DFT results

La$_4$Ga$_6$O$_{15}$ (Ima2); G0W0@r2SCAN; calculated E$_g$^G₀W₀: 5.30 eV
Ba$_4$Zr$_3$O$_{10}$ (I4/mmm); G0W0@r2SCAN; calculated E$_g$^G₀W₀: 5.23 eV
SrNbO$_4$ (P-1); G0W0@r2SCAN; calculated E$_g$^G₀W₀: 5.30 eV